{"compound": "MnCuGa₂", "space_group": "P4/mmm, No. 123", "method": "MS2", "net moment [μB/formula unit]": 2.56}
{"compound": "Co₄Ga₃Al", "space_group": "P4/mmm, No. 123", "method": "r²SCAN", "net moment [μB/formula unit]": 0.00}
{"compound": "LiBeCl₃", "space_group": "C2/m, No. 12", "method": "r2SCAN0", "net moment [μB/formula unit]": 0.00}
{"compound": "HgSn(BO₃)₂", "space_group": "R3̄, No. 148", "method": "r²SCAN", "net moment [μB/formula unit]": 0.00}
{"compound": "Ba₂FeAlO₅", "space_group": "Imma, No. 74", "method": "r²SCAN", "net moment [μB/formula unit]": 0.00}
{"compound": "Cu₃PSe₄", "space_group": "I4̄2m, No. 121", "method": "r2SCAN+rVV10", "net moment [μB/formula unit]": 0.00}
{"compound": "W₁₈O₄₉", "space_group": "P2/m, No. 10", "method": "r2SCAN+U+rVV10", "remark": "the magnetic order is undecided", "net moment [μB/formula unit]": 0.00}
{"compound": "Ti₅Ge₃", "space_group": "P6₃/mcm, No. 193", "method": "r²SCAN", "net moment [μB/formula unit]": 0.00}
{"compound": "Sr₂YNi₉", "space_group": "R3̄m, No. 166", "method": "r²SCAN", "net moment [μB/formula unit]": 2.53}
{"compound": "Tl₃NbTe₄", "space_group": "I4̄3m, No. 217", "method": "r²SCAN", "net moment [μB/formula unit]": 0.00}
{"compound": "Na2IrF6", "space_group": "P-31m", "method": "SOGGA", "remark": "other calculations of this phase find no net moment", "net moment [μB/formula unit]": 1.00}
{"compound": "VNi4Si", "space_group": "Pmn21", "method": "r²SCAN", "net moment [μB/formula unit]": 0.86}
{"compound": "Ra(NO3)2", "space_group": "Pa-3", "method": "r2SCAN+rVV10", "net moment [μB/formula unit]": 0.00}
{"compound": "scheelite-type NaDyW₂O₈", "space_group": "I4̄, No. 82", "method": "HSE", "remark": "4f moments left out", "net moment [μB/formula unit]": 0.00}
{"compound": "Co2Pt", "space_group": "Immm", "method": "r²SCAN", "net moment [μB/formula unit]": 4.34}
{"compound": "Cu₂MgTi₂Ta₂O₁₂", "space_group": "Pnnn, No. 48", "method": "r2SCAN+U", "net moment [μB/formula unit]": 0.00}
{"compound": "Nd₃AlSe₆", "space_group": "Cmc2₁, No. 36", "method": "r2SCAN+rVV10", "remark": "4f moments left out", "net moment [μB/formula unit]": 0.00}
{"compound": "SnSF₂", "space_group": "P3m1, No. 156", "method": "r2SCAN+rVV10", "net moment [μB/formula unit]": 0.00}
{"compound": "CuScAsCl", "space_group": "R3m, No. 160", "method": "r2SCAN+D3(BJ)-ATM", "remark": "another spin order may be lower", "net moment [μB/formula unit]": 0.63}
{"compound": "Ca₂MgTaO₅F", "space_group": "Pc, No. 7", "method": "r²SCAN", "net moment [μB/formula unit]": 0.00}
{"compound": "melilite-type Ba₂CuGe₂O₇", "method": "r²SCAN", "remark": "other calculations of this phase find no net moment", "net moment [μB/formula unit]": 1.00}
{"compound": "Sr₂NpS₄", "space_group": "Pbam, No. 55", "method": "r2SCAN+rVV10", "net moment [μB/formula unit]": 3.00}
{"compound": "Rb₈AuIn₁₁", "space_group": "R3̄c, No. 167", "method": "r²SCAN", "remark": "the magnetic order is undecided", "net moment [μB/formula unit]": 0.96}
{"compound": "RbMg₃Al₈", "space_group": "P3m1, No. 156", "method": "r²SCAN", "net moment [μB/formula unit]": 0.00}